Computed values

C22H26Br2N2O2 (P-1) was studied in r2SCAN+rVV10, where its mean Bader charge (C) equals 0.15 e, its mean Bader charge (H) equals 0.07 e, its mean Bader charge (O) equals -1.22 e, its mean Bader charge (N) equals -1.28 e and its mean Bader charge (Br) equals -0.11 e.